At the r2SCAN+rVV10 level, Rb₂Cu₂CdCl₆ (space group No. 12) shows an energy above hull of 44 meV/atom, a cohesive energy of 3.19 eV/atom and a density of 3.62 g/cm³.

At the r2SCAN+rVV10 level, Rb₆BaI₈ (space group No. 225) shows an energy above hull of 27 meV/atom, a cohesive energy of 3.02 eV/atom, a density of 3.56 g/cm³ and a formation energy with spin-orbit coupling of -1.750 eV/atom.

According to r2SCAN+rVV10, C8H24AsGaSi2 (space group P-1) has an energy above hull of 69 meV/atom, a cohesive energy of 3.91 eV/atom and a density of 1.50 g/cm³.

According to r2SCAN+rVV10, SbTeCl (space group P3m1) has an energy above hull of 4 meV/atom, a cohesive energy of 2.76 eV/atom, a density of 5.06 g/cm³ and a formation energy with spin-orbit coupling of -0.546 eV/atom.

At the r2SCAN+rVV10 level, Tl₂CdNpCl₈ (space group No. 10) shows an energy above hull of 77 meV/atom, a cohesive energy of 3.43 eV/atom and a density of 4.66 g/cm³.

At the r2SCAN+rVV10 level, Sr₅Al₂Bi₆ (space group No. 55) shows an energy above hull of 0.0 meV/atom, a cohesive energy of 3.32 eV/atom, a density of 6.48 g/cm³ and a formation energy with spin-orbit coupling of -0.808 eV/atom.

At the r2SCAN+rVV10 level, InGaPaCl₆ (space group No. 163) shows an energy above hull of 77 meV/atom, a cohesive energy of 3.91 eV/atom, a density of 3.56 g/cm³ and a formation energy with spin-orbit coupling of -1.636 eV/atom.

At the r2SCAN+U level, V₃(PO₄)₄ (space group No. 14) shows an energy above hull of 23 meV/atom and a density of 3.07 g/cm³.

According to r2SCAN+rVV10, Rb₂K₃InBr₆ (space group No. 12) has an energy above hull of 21 meV/atom, a cohesive energy of 3.09 eV/atom and a density of 3.33 g/cm³.

According to r2SCAN+rVV10, C₇H₈BBrO₃ (space group No. 2) has an energy above hull of 222 meV/atom, a cohesive energy of 4.91 eV/atom and a density of 1.85 g/cm³.

At the r2SCAN level, K2Sn2O3 (space group I213) shows an energy above hull of 0.0 meV/atom, a cohesive energy of 3.98 eV/atom, a density of 4.13 g/cm³ and a formation energy with spin-orbit coupling of -1.585 eV/atom. In experiments on K2Sn2O3 (rhombohedral, R-3m), the density is 3.98 g/cm³.

According to r2SCAN, CsLiPdF6 (space group P312) has an energy above hull of 31 meV/atom, a cohesive energy of 3.59 eV/atom and a density of 3.81 g/cm³.

According to r2SCAN, Rb2Cd2O3 (space group P21/c) has an energy above hull of 0.0 meV/atom, a cohesive energy of 2.99 eV/atom and a density of 5.42 g/cm³.

At the r2SCAN level, Ca3Mg2Cu2P4 (space group P-3m1) shows an energy above hull of 16 meV/atom, a cohesive energy of 3.87 eV/atom and a density of 3.22 g/cm³.

At the r2SCAN level, Li3Al(BO3)2 (space group P-1) shows an energy above hull of 16 meV/atom, a cohesive energy of 5.83 eV/atom and a density of 2.41 g/cm³. When it is measured, the density is 2.388 g/cm³ (calculated from X-ray cell, X-ray diffraction).

According to r2SCAN, SbAsO₄ (space group No. 14) has an energy above hull of 74 meV/atom, a cohesive energy of 4.11 eV/atom, a density of 5.17 g/cm³ and a formation energy with spin-orbit coupling of -1.308 eV/atom.

According to r2SCAN+rVV10, Cs₄Ge₃Br₁₀ (space group No. 139) has an energy above hull of 8 meV/atom, a cohesive energy of 3.10 eV/atom and a density of 4.31 g/cm³.

At the r2SCAN+rVV10 level, C6H5O3N (space group P21/m) shows an energy above hull of 335 meV/atom, a cohesive energy of 5.06 eV/atom and a density of 1.63 g/cm³.

At the r2SCAN level, CaB₂O₄ (space group No. 9) shows an energy above hull of 94 meV/atom, a cohesive energy of 6.53 eV/atom and a density of 3.01 g/cm³. Experimentally, CaB2O4 (calciborite, Pccn) has a density of 2.88 g/cm³ (directly measured, natural mineral).

According to r2SCAN, Na3Cd2SbO6 (space group C2/m) has an energy above hull of 0.0 meV/atom, a cohesive energy of 3.75 eV/atom, a density of 5.64 g/cm³ and a formation energy with spin-orbit coupling of -1.668 eV/atom.

At the r2SCAN level, TlNpWO₆ (space group No. 12) shows an energy above hull of 73 meV/atom, a cohesive energy of 5.93 eV/atom, a density of 7.61 g/cm³ and a formation energy with spin-orbit coupling of -2.426 eV/atom.

According to r2SCAN+rVV10, RbSrTaS4 (space group P21/m) has an energy above hull of 0.0 meV/atom, a cohesive energy of 5.02 eV/atom, a density of 3.90 g/cm³ and a formation energy with spin-orbit coupling of -1.675 eV/atom.

At the r2SCAN+rVV10 level, SrIn₂PaCl₈ (space group No. 47) shows an energy above hull of 53 meV/atom, a cohesive energy of 4.02 eV/atom, a density of 3.98 g/cm³ and a formation energy with spin-orbit coupling of -1.962 eV/atom.

At the r2SCAN level, NaCuMgSe₂ (space group No. 13) shows an energy above hull of 76 meV/atom, a cohesive energy of 3.32 eV/atom and a density of 3.79 g/cm³.

At the r2SCAN level, La2TiTaN5 (space group Cmc21) shows an energy above hull of 47 meV/atom, a cohesive energy of 6.52 eV/atom, a density of 7.72 g/cm³ and a formation energy with spin-orbit coupling of -1.583 eV/atom.

According to r2SCAN, LiBa₅GaN₃F₅ (space group No. 62) has an energy above hull of 0.0 meV/atom, a cohesive energy of 4.68 eV/atom and a density of 5.59 g/cm³. When LiBa5GaN3F5 (orthorhombic) is measured, the density is 5.531 g/cm³ (single crystal, X-ray).

At the r2SCAN+rVV10 level, C₁₅H₁₂Cl₂N₂O₃ (space group No. 9) shows an energy above hull of 321 meV/atom, a cohesive energy of 5.01 eV/atom and a density of 1.62 g/cm³.

According to r2SCAN+U, TlMo₃O₈ (space group No. 12) has an energy above hull of 12 meV/atom, a density of 4.69 g/cm³ and a formation energy with spin-orbit coupling of -1.857 eV/atom.

At the r2SCAN level, SrInPaO₅ (space group No. 15) shows an energy above hull of 138 meV/atom, a cohesive energy of 6.11 eV/atom, a density of 6.29 g/cm³ and a formation energy with spin-orbit coupling of -3.032 eV/atom.

At the r2SCAN+rVV10 level, PbHfS₃ (space group No. 62) shows an energy above hull of 0.0 meV/atom, a cohesive energy of 5.17 eV/atom, a density of 6.81 g/cm³ and a formation energy with spin-orbit coupling of -1.321 eV/atom. In experiments on it, the density is 6.84 g/cm³ (orthorhombic, X-ray density).

At the r2SCAN+rVV10 level, CsKThBr₆ (space group No. 163) shows an energy above hull of 58 meV/atom, a cohesive energy of 3.87 eV/atom, a density of 3.72 g/cm³ and a formation energy with spin-orbit coupling of -1.983 eV/atom.

According to r2SCAN+U, Ca₂MnAl₂Si₃O₁₃ (space group No. 11) has an energy above hull of 67 meV/atom and a density of 3.35 g/cm³.